Simulation summary

FeOsCl8 (space group C2/c) was studied in r2SCAN+U+rVV10, where its unit-cell volume equals 952.0 Å³, its number of atoms in the cell equals 40 and its volume per atom equals 23.80 Å³.

Cs2NaAlBi2 (space group Ibam) was studied in r²SCAN, where its unit-cell volume (24 atoms) equals 951.1 Å³.